Calculated properties

Q: What does r2SCAN give for indium tantalate (InTaO₄) (space group C2/m, #12) (evaluated at temperature T = 600 K)?
A: The κph ∥ a is 2.9 W m⁻¹ K⁻¹, the LTC along the b-axis is 5.0 W m⁻¹ K⁻¹ and the phonon thermal conductivity parallel to c is 2.5 W m⁻¹ K⁻¹.